monoclinic SbTeSe$_{4}$ (C2/c, no. 15) by rev-vdW-DF2 → mean atomic volume 26.8 Å^3/atom
Rb5Tc2O6 (C2/c) by r²SCAN → E$_{form}$ -1.61 eV/atom
LaYAu2Ga2 (P-3m1) by r²SCAN → imaginary dielectric function ε$_{2}$ (interband only) at 0.5 eV 20, imaginary dielectric function ε$_{2}$ (interband only) at 0.75 eV 33, imaginary dielectric function ε$_{2}$ (interband only) at 1 eV 37, imaginary dielectric function ε$_{2}$ (interband only) at 1.25 eV 30, imaginary dielectric function ε$_{2}$ (interband only) at 1.5 eV 22, imaginary dielectric function ε$_{2}$ (interband only) at 2 eV 16
triclinic NiP$_{4}$O$_{12}$ (P$\bar{1}$, no. 2) by r²SCAN+U → mean atomic volume 13.4 Å^3/atom
BaGaSiH (P3m1) by r²SCAN → electron density-of-states effective mass 1.4 m_e, effective density of states for electrons at room temperature 4e+19 cm^-3, energy separation between the two lowest conduction bands 1.41 eV, hole eff. mass 0.59 m_e, effective hole mass for density of states calculations 1.1 m_e, VB effective density of states at room temperature 2.8e+19 cm^-3
CaMg2N2 (P-3m1), electrons by HSE06 with spin–orbit coupling → thermoelectric power (TEP) at 900 K with doping of 1e+18 per cubic centimetre -497 uV/K, thermoelectric power (TEP) at 900 K with doping of 1e+19 per cubic centimetre -307 uV/K, thermoelectric power (TEP) at 900 K with doping of 1e+20 per cubic centimetre -177 uV/K
tetragonal NaBa$_{4}$CuC$_{2}$O$_{10}$ (I$\bar{4}$2m, no. 121), neutral barium-site vacancy ($\mathrm{V_{Ba}}$), 36-atom supercell by GW (G0W0@r²SCAN) → theoretical widest band gap in the vicinity of the Fermi level 2.800 eV, theoretical E$_{LUMO}$ − E$_{HOMO}$ 2.800 eV
tetragonal scheelite BiVO4 (I41/a), +2% uniaxial strain along [001] by PBEsol → lowest Γ-point phonon frequency excluding acoustic modes (imaginary reported as negative) 64.92 cm^-1, average high-frequency dielectric constant 7.106, zero-frequency electronic refractive index (directional average) 2.666, birefringence Δn (n$_{e}$ − n$_{o}$) -0.228; vs measured: unstrained BiVO4 (phase not stated): refractive index 2.45 (single crystal, at 670 nm, mean refractive index)
tetragonal NiMnTeO$_{6}$ (P4$_{2}$nm, no. 102) by r²SCAN+U → bulk modulus divided by modulus of rigidity 1.95, P-wave velocity V$_{P}$ 7.59 km s⁻¹, v$_{t}$ 4.19 km s⁻¹, average speed of sound 4.67 km s⁻¹, Debye temperature 640 K, glass limit of κ$_{lat}$ 1.9 W m⁻¹ K⁻¹
tetragonal CuZn$_{2}$Al (I$\bar{4}$m2, no. 119) by PBEsol → compression modulus 106 GPa
B31 NiSi by r²SCAN → shear modulus 92 GPa, elastic modulus 236 GPa; vs measured: NiSi (Pnma): Young's modulus 132 GPa (average for polycrystalline thin film)
tetragonal Ni$_{6}$Zn$_{2}$N (P4/mmm, no. 123) by PBEsol → density of electronic states g(E) within roughly 0.2 eV on either side of the Fermi level 0.715 states/eV per atom
orthorhombic Mg$_{2}$Cd$_{3}$Se$_{2}$Te$_{3}$ (Imm2, no. 44), pressure: 8 GPa by HSE06 → theoretical band gap E$_{g}$ 2.34 eV
orthorhombic YRu$_{2}$CP (Cmcm, no. 63) by r²SCAN → pressure coefficient of the highest zone-center phonon frequency 4.50 cm⁻¹ per GPa, Grüneisen parameter γ of the highest Γ-point mode 0.99, Raman pressure coefficient ∂ω/∂p (highest-frequency Raman line) 3.96 cm⁻¹ per GPa, lowest Grüneisen coefficient of Brillouin-zone-centre vibrations with frequencies exceeding 50 cm⁻¹ 0.59, hydrostatic bulk modulus 201 GPa
hexagonal Hf(0001)/tetragonal Mo$_{3}$B$_{2}$(110) by r²SCAN+rVV10 → W$_{sep}$ 6.13 J m-2, shortest nearest-neighbor distance across the interface 2.46 angstrom, contact potential difference -0.49 eV
Cr2FeGaN (P4/mmm), +1.2% biaxial strain in the (001) plane by PBEsol → mean atomic volume 10.8 Å^3/atom
tetragonal Ag$_{2}$ZnSnS$_{4}$ (I$\bar{4}$2m, no. 121), Ag(3d) photoemission peak, reference: silver, in space group 225 by r²SCAN → E$_{B}$ referred to the valence-band maximum (VBM) 367.41 eV, core-level shift (CLS) -0.89 eV, initial-state contribution to the binding energy shift -1.80 eV, final-state contribution to the CLS 0.91 eV
Mg2Zn2S3Te (Cmmm) by PBEsol → mean atomic volume 18.5 Å^3/atom
orthorhombic KH$_{2}$OCl (Pmma, no. 51) by r²SCAN → compression modulus 18 GPa
Im-3m Nb(100) on R-3m CdCl2(0001), fit 2 by r²SCAN+rVV10 (remark: this method failed a lab check: work of separation) → W$_{sep}$ 1.28 J m-2
orthorhombic Ba$_{2}$YInO$_{5}$ (Cmc2$_{1}$, no. 36), 600 K by r²SCAN → median speed of the phonons responsible for heat conduction along the easiest heat-flow direction 1.7 km s⁻¹, median relaxation time of heat-carrying phonons along the highest-κ direction 1.9 ps
K2AgClF6 (P-1) by r²SCAN → hole effective mass along a direction 8° from [011] 2.7 m_e, hole effective mass along a direction 10° from [01$\bar{1}$] 18 m_e
tetragonal CdIn$_{2}$GeN$_{4}$ (I$\bar{4}$2m, no. 121) by r²SCAN → compression modulus 150 GPa
Fm-3m Au(110) on Cmc21 Si2N2O(110), fit 3 by r²SCAN+rVV10 with HSE06 band edges (remark: this method failed a lab check: a barrier's change between two metals on one substrate) → n-type Schottky barrier 4.56 eV, p-type Schottky barrier 2.09 eV